Within PBEsol + spin-orbit coupling, As1 Th1 (space group Fm3̄m) is found to have a superconducting temperature at other mu star (0.10) of 0.00 K and a superconducting temperature at other mu star (0.16) of 0.00 K. Al1 Cu1 Ir1 Mg3 Y3 (space group P6̄) was studied in PBEsol + spin-orbit coupling, where its superconducting temperature at other mu star (0.10) equals 0.76 K and its superconducting temperature at other mu star (0.16) equals 0.14 K. Within DFT (r2SCAN), La2 Ni1 Sb4 (space group P4̄m2) is found to have a superconducting temperature at other mu star (0.10) of 0.49 K and a superconducting temperature at other mu star (0.16) of 0.00 K. Th2Tl (space group I4/mcm) was studied in DFT (r2SCAN), where its superconducting temperature at other mu star (0.10) equals 0.51 K and its superconducting temperature at other mu star (0.16) equals 0.00 K. Within DFT (r2SCAN), In3 Sb1 Te2 (space group Immm) is found to have a superconducting temperature at other mu star (0.10) of 0.69 K and a superconducting temperature at other mu star (0.16) of 0.13 K. Within PBEsol + spin-orbit coupling, As1 Ba1 Ga1 Ir2 (space group I4mm) is found to have a superconducting temperature at other mu star (0.10) of 0.00 K and a superconducting temperature at other mu star (0.16) of 0.00 K.